| Compound | Space group | Functional | Result |
|---|---|---|---|
| Ba2Ag | Pnma | r²SCAN | volume of the unit cell 567.7 Å³; number of formula units Z 4 |
| Tl2PoSe4 | C2/m | r2SCAN+rVV10 | volume of the unit cell 416.9 Å³; number of formula units Z 2 |
| InGa3P2Sb2 | R3m | LDA | volume of the unit cell (hexagonal axes) 600.2 Å³; number of formula units Z 3; volume per atom 25.01 Å³ |
| K3Co5S9 | Cm | r²SCAN | volume of the unit cell 628.3 Å³; number of formula units Z 2 |
| CaMgTe2 | I-42d | HSE06+D3 | volume of the unit cell 505.3 Å³; number of atoms in the cell 16; volume per atom 31.58 Å³ |
| Ag2CuVTe4 | P-42m | LDA | volume of the unit cell (Z = 1) 215.4 Å³; volume per atom 26.93 Å³ |
| Mg3HgSSe3 | Pm | GGA-PBEsol | volume of the unit cell 207.1 Å³; number of formula units Z 1 |
| VZrPtSe6 | P3m1 | rev-vdW-DF2 | volume of the unit cell 199.2 Å³; number of formula units Z 1 |